formula; space group; theory; result
Y3In3Sb2O14; C2/m; DFT-HSE06; computed least direct gap 3.72 eV
tetragonal K2TeBr4; I4/mmm; DFT-HSE06; "computed least direct gap 2.69 eV; computed band gap with spin-orbit coupling 2.59 eV; computed least direct gap with spin-orbit coupling 2.70 eV"
orthorhombic MnCmO3; Pnma; r²SCAN+U; "computed least direct gap 0.42 eV; computed band gap with spin-orbit coupling 0.41 eV"
orthorhombic UBa2N3; Cmme; DFT-HSE06; computed least direct gap 0.61 eV